DFT results

r²SCAN run on In₂Se₂S (space group R3m, no. 160) finished: G = 13 GPa, elastic modulus (E) = 34 GPa
r²SCAN run on PtHfSi₂ (space group Cmcm, no. 63) finished: elastic stiffness constant C11 = 227 GPa, elastic stiffness constant C12 = 112 GPa, elastic stiffness constant C13 = 130 GPa, elastic stiffness constant C22 = 332 GPa, elastic stiffness constant C23 = 144 GPa, elastic stiffness constant C33 = 259 GPa
r2SCAN+rVV10 run on RhScBa₃AsO₄(001) surface (space group P4/nmm, no. 129) finished: specific surface energy = 0.61 J/m2
PET-MAD-S 1.6 (machine-learned potential) run on NbAsP (space group P2/c, no. 13) finished: ΔE_f = -0.67 eV/atom
r²SCAN run on AlAu₄Sc₅ (space group P4/mmm, no. 123) finished: imaginary part of the interband dielectric function at 0.5 eV = 77, imaginary part of the interband dielectric function at 0.75 eV = 33, imaginary part of the interband dielectric function at 1 eV = 17, imaginary part of the interband dielectric function at 1.25 eV = 15, imaginary part of the interband dielectric function at 1.5 eV = 14, imaginary part of the interband dielectric function at 2 eV = 10
r²SCAN run on BeNaAs (space group P6₃/mmc, no. 194) finished: ε_inf = 7.08, ionic contribution to the dielectric constant = 3.85, real part of the refractive index = 2.66, birefringence = 0.424, below-gap reflectance = 0.206, electronic polarizability = 8.95 Å³ per formula unit
HSE run on Zn₃Cd₂S₅(100) surface (space group C2, no. 5), 8.8 Å film finished: computed E_g^dir = 2.297 eV
r2SCAN+rVV10 run on AuYTe₂ (space group Imm2, no. 44) finished: ΔE_f = -0.95 eV/atom
r2SCAN with HSE06 band edges run on AgCuGeSe3 (space group Cc), Al on Ge's site finished: E(0/−) - E_VBM = 0.16 eV, E_CBM - E(0/−) = 0.29 eV
HSE run on Nb₃SrO₇N (space group Cm, no. 8) finished: computed minimum vertical gap between the valence and conduction bands = 3.00 eV, computed electronic band gap E_g with SOC included = 2.73 eV
r²SCAN run on La2LuNiAl3Ge2 (space group Amm2) finished: lattice parameter a = 4.183 Å, length of lattice vector b = 12.94 Å, unit-cell parameter c = 6.978 Å, crystal density = 6.489 g/cm³, average nearest-neighbour interatomic distance = 2.723 Å, minimum first-shell distance around Ni = 2.606 Å
r²SCAN run on IrCuGeS₄ (space group Imma, no. 74) (remark: without LO-TO splitting) finished: ω_max(Γ) = 418 1/cm
HSE12s run on PdTa₅ (space group P1̄, no. 2) finished: atomic volume = 17.5 Å^3/atom
r²SCAN run on ULi₄S₄ (space group C2/m, no. 12) finished: size of the spin moment per uranium atom with spin-orbit interaction included = 1.76 Bohr magnetons
r2SCAN+rVV10 with HSE06 band edges run on InCdPS (space group R3m, no. 160), terbium incorporated on the cadmium sublattice (TbCd) (remark: 4f levels left out) finished: E(+/0) - E_VBM = 1.56 eV, E_CBM - E(+/0) = 0.01 eV
PBE0 run on hexagonal La₂O₃ (space group P3̄m1, no. 164), nitrogen–silicon complex (NO–SiLa) (remark: N_O–Si_La(+6) may not be converged; the host may rearrange around N_O(+5); N_O(+5) may not be converged) finished: E_b for N_O••••• + Si_La• ⇌ (N_O-Si_La)•••••• (positive if bound) = 0.92 eV
r2SCAN+rVV10 run on TaBa₂As₃ (space group Cmcm, no. 63) finished: elastic stiffness constant C44 = 36.6 GPa, elastic stiffness constant C55 = 39.9 GPa, elastic stiffness constant C66 = 22.1 GPa
r2SCAN+SOC run on RhNiFeMo (space group I4̄m2, no. 119) finished: local orbital moment on Ni for spin quantisation along the a axis = 0.011 Bohr magnetons
r²SCAN run on GaTa₂C (space group R3m, no. 160) finished: intensity reflection coefficient at 450 nm = 46 %, intensity reflection coefficient at 550 nm = 47 %, intensity reflection coefficient at 633 nm = 51 %, intensity reflection coefficient at 650 nm = 53 %
SG4 run on In2AlN3 (space group P-3m1), (11-20) surface, 9.4 Å film finished: vacuum work function = 4.42 eV
PET-OMat-S (machine-learned potential) run on Co₆Hf₄Mg₃Li (space group Pm, no. 6) (remark: without LO-TO splitting) finished: ω_max(Γ) = 421 1/cm
r²SCAN run on Sn₂Ca₆NF(221) surface (space group Fm3̄m, no. 225) (remark: may be polar) finished: specific surface energy = 0.88 J/m2
r2SCAN+rVV10 run on ScAs₃S₆(100) surface (space group P2₁/m, no. 11), As termination above 2 S finished: mean of the two principal surface stresses (tension positive) = 0.4 N/m
r2SCAN+rVV10 run on La₄Te₃S (space group R3̄m, no. 166) finished: electronic DOS at the Fermi energy = 0.55 per eV per atom
r²SCAN run on Bi₂GaCuCs₂ (space group P4₂/m, no. 84) finished: atomic volume = 40.2 Å^3/atom
r2SCAN+rVV10 run on YAg5Te4 (space group Immm) finished: 4d-projected electron count per Ag site in the occupied bands = 9.9, occupied Ag 4d band center relative to the valence band maximum = -4.62 eV, 4d-projected electron count per Y site in the occupied bands = 1.8, 5s-projected electron count per Te site in the occupied bands = 1.8, occupied Te 5s band center relative to the valence band maximum = -11.85 eV, 5p-projected electron count per Te site in the occupied bands = 4.8
r2SCAN+U run on CuMoF6 (space group I4/mmm) finished: effective mass of electrons = 1.50 m_e
r²SCAN run on Zn2Sc3InO8 (space group R-3m) finished: crystal density = 4.993 g/cm³, average nearest-neighbour interatomic distance = 2.050 Å, lattice parameter a = 6.214 Å, unit-cell parameter c = 15.17 Å, average distance from the Sc site to its 6 nearest neighbors = 2.115 Å
HSE run on Sr2PrPaBi4 (space group P2/m) (remark: 4f levels left out) finished: computed band gap E_g = 0.36 eV
GGA-PBEsol run on Fe₂TbCaSi₄ (space group Pm, no. 6) finished: bulk elastic modulus = 125 GPa
r2SCAN with HSE06 band edges run on La2W2O9 (space group P-1), W vacancy, site 2i at 0.22 0.94 0.27 finished: E(+/−) - E_VBM = 1.80 eV, E_CBM - E(+/−) = 2.69 eV, E(−/2−) - E_VBM = 2.24 eV, E_CBM - E(−/2−) = 2.25 eV, E(2−/3−) - E_VBM = 2.60 eV, E_CBM - E(2−/3−) = 1.89 eV
r2SCAN+rVV10 run on Zr₄PTe₄ (space group C2/m, no. 12) finished: C_abs/V of a small sphere in water (400–700 nm) = 15 μm²/μm³, C_abs/V of a small sphere in water (700–1350 nm) = 3.4 μm²/μm³